Computed values

Q: What does DFT (PBEsol) give for Li3CuAgO4 in Cm (remark: doubtful: the cell and its end members may not have kept one structure)?
A: The energy of mixing from Li3Cu2O4 and Li3Ag2O4 in the C2/m structure is 12.14 meV/atom.